{"compound": "Zn5S2SeTe2", "space_group": "I-4m2", "method": "PET-OMat-S+D3(BJ) (machine-learned potential)", "bulk elastic modulus [GPa]": 60}